Calculated properties

According to HSE12s, strontium nickel arsenide (SrNi2As2) (space group I4/mmm, No. 139) has a density of states within about 0.2 eV of the Fermi level of 0.355 states/eV per atom.
According to DFT (PBEsol), Ta5W4 intermetallic (space group I4/mmm, No. 139) has a density of states within about 0.2 eV of the Fermi level of 0.802 states/eV per atom.
At the DFT-LDA level, InB4N3P2 (space group Cm, No. 8) shows a density of states within about 0.2 eV of the Fermi level of 0.125 states/eV per atom.
At the LAK level, In2Al2N3As (space group Pmm2) (on the lattice of Ga2Al2N3As) shows a density of states within about 0.2 eV of the Fermi level of 0.066 states/eV per atom.
At the HSEsol level, Zr4TiGa (space group P4/mmm) shows a density of states within about 0.2 eV of the Fermi level of 0.840 states/eV per atom.
At the HSE06 hybrid DFT level, hafnium vanadium carbide (HfV2C2) (space group Immm, No. 71) shows a density of states within about 0.2 eV of the Fermi level of 0.243 states/eV per atom.
At the DFT (PBEsol) level, Ru2Cu3 (space group R-3m) shows a density of states within about 0.2 eV of the Fermi level of 0.782 states/eV per atom, a shear modulus (Hill average) of 91.25 GPa, a Young's modulus (Hill average) of 239.8 GPa, an elastic constant C11 of 386.0 GPa, an elastic constant C12 of 169.1 GPa and an elastic constant C13 of 119.9 GPa.
According to r2SCAN+SOC, AuAgIn3Sn intermetallic (space group Pmm2, No. 25) has a density of states within about 0.2 eV of the Fermi level of 0.347 states/eV per atom.
According to LDA (VWN), TiCoPtZn intermetallic (space group F-43m, No. 216) (remark: not the ground state) has a density of states within about 0.2 eV of the Fermi level of 0.636 states/eV per atom, a mean Fermi velocity of 2.936 10⁵ m/s, a spin polarisation near the Fermi level of 15.00 % and a largest spin moment on one atom of 0.784 μB.
According to DFT (PBEsol), Ti4Mg3 intermetallic (space group I4/mmm, No. 139) has a density of states within about 0.2 eV of the Fermi level of 0.589 states/eV per atom.
According to TM, face-centered cubic Pt(001) (9.8-Å-thick slab) has a density of states within about 0.2 eV of the Fermi level of 1.733 states/eV per atom.
According to r2SCAN meta-GGA, Lu3RhNi2 intermetallic (space group P4/mmm, No. 123) has a density of states within about 0.2 eV of the Fermi level of 0.540 states/eV per atom.
At the r2SCAN meta-GGA level, a (100) slab of Fe2Pd6Cu intermetallic (space group Fmmm, No. 69) (3.9-Å-thick slab) shows a density of states within about 0.2 eV of the Fermi level of 0.457 states/eV per atom, a spin polarisation near the Fermi level of -26.28 % and a largest spin moment on one atom of 3.516 μB.
At the HSE06 hybrid DFT level, TiRh7 intermetallic (space group Fm-3m, No. 225) (ε_biax = +2% in the (110) plane) (remark: doubtful: the k-mesh, or the interpolation on it, may be too coarse) shows a density of states within about 0.2 eV of the Fermi level of 0.828 states/eV per atom.
At the DFT (PBEsol) level, LaCuAl6 (space group P4/mmm) shows a density of states within about 0.2 eV of the Fermi level of 0.302 states/eV per atom.
According to HISS, PtNb2S4Se2 (space group C2/m, No. 12) has a density of states within about 0.2 eV of the Fermi level of 0.116 states/eV per atom.